First-principles data

Ag<sub>3</sub>SrO<sub>4</sub> (space group #223)
functional: DFT-r2SCAN
wavelength of the dip in reflectivity: 710 nm
reflectance at the dip minimum: 4 %